Simulation summary

crystal; space group; functional; result
barium copper hydride (BaCuH); P6_3/mmc; r2SCAN; cell volume V (12 atoms) 270.0 Å³
glaserite-type K3YV2O8; -; r2SCAN; "conventional cell volume (14 atoms) 228.3 Å³; volume per atom 16.31 Å³"